compound	symmetry	functional	result
ZnNi2Hf	Fm-3m, #225	r²SCAN	ε2 at 3 eV excluding the intraband (Drude) term 9.2; ε2 at 5 eV excluding the intraband (Drude) term 13
Ti2Pd8Sb	C2/m	r²SCAN	ε2 at 3 eV excluding the intraband (Drude) term 19; ε2 at 5 eV excluding the intraband (Drude) term 7.1
PtSc2Y	Cmcm, #63	r²SCAN	ε2 at 3 eV excluding the intraband (Drude) term 8.0; ε2 at 5 eV excluding the intraband (Drude) term 8.1
LaNiSn	C2/m	r²SCAN	ε2 at 0.5 eV excluding the intraband (Drude) term 55; ε2 at 0.75 eV excluding the intraband (Drude) term 36; ε2 at 1 eV excluding the intraband (Drude) term 26; ε2 at 1.25 eV excluding the intraband (Drude) term 20; ε2 at 1.5 eV excluding the intraband (Drude) term 18; ε2 at 2 eV excluding the intraband (Drude) term 15
Rh2MgYSi2	P-3m1, #164	r²SCAN	ε2 at 3 eV excluding the intraband (Drude) term 8.8; ε2 at 5 eV excluding the intraband (Drude) term 6.8
Zn2Co4Mn2C	I4/mmm, #139	r²SCAN	ε2 at 0.5 eV excluding the intraband (Drude) term 44; ε2 at 0.75 eV excluding the intraband (Drude) term 26; ε2 at 1 eV excluding the intraband (Drude) term 27; ε2 at 1.25 eV excluding the intraband (Drude) term 39; ε2 at 1.5 eV excluding the intraband (Drude) term 29; ε2 at 2 eV excluding the intraband (Drude) term 22
RhYGe	Pnma, #62	r²SCAN	ε2 at 0.5 eV excluding the intraband (Drude) term 35; ε2 at 0.75 eV excluding the intraband (Drude) term 33; ε2 at 1 eV excluding the intraband (Drude) term 29; ε2 at 1.25 eV excluding the intraband (Drude) term 23; ε2 at 1.5 eV excluding the intraband (Drude) term 18; ε2 at 2 eV excluding the intraband (Drude) term 15
Y2CuAu3Al4	P-4m2	r²SCAN	ε2 at 3 eV excluding the intraband (Drude) term 8.3; ε2 at 5 eV excluding the intraband (Drude) term 7.4
GaBaSi	P-6m2, #187	r²SCAN	ε2 at 0.5 eV excluding the intraband (Drude) term 0.07; ε2 at 0.75 eV excluding the intraband (Drude) term 2.0; ε2 at 1 eV excluding the intraband (Drude) term 15; ε2 at 1.25 eV excluding the intraband (Drude) term 10; ε2 at 1.5 eV excluding the intraband (Drude) term 8.5; ε2 at 2 eV excluding the intraband (Drude) term 13
Ca4AuGa	C2/c	r²SCAN	ε2 at 0.5 eV excluding the intraband (Drude) term 70; ε2 at 0.75 eV excluding the intraband (Drude) term 45; ε2 at 1 eV excluding the intraband (Drude) term 31; ε2 at 1.25 eV excluding the intraband (Drude) term 21; ε2 at 1.5 eV excluding the intraband (Drude) term 17; ε2 at 2 eV excluding the intraband (Drude) term 10
hexagonal diamond Sn	P63/mmc	r²SCAN	ε2 at 0.5 eV excluding the intraband (Drude) term 3.0; ε2 at 0.75 eV excluding the intraband (Drude) term 3.7; ε2 at 1 eV excluding the intraband (Drude) term 4.2; ε2 at 1.25 eV excluding the intraband (Drude) term 7.8; ε2 at 1.5 eV excluding the intraband (Drude) term 9.6; ε2 at 2 eV excluding the intraband (Drude) term 16
CaAu3Sn2	C2/m	r²SCAN	ε2 at 0.5 eV excluding the intraband (Drude) term 63; ε2 at 0.75 eV excluding the intraband (Drude) term 45; ε2 at 1 eV excluding the intraband (Drude) term 39; ε2 at 1.25 eV excluding the intraband (Drude) term 33; ε2 at 1.5 eV excluding the intraband (Drude) term 30; ε2 at 2 eV excluding the intraband (Drude) term 23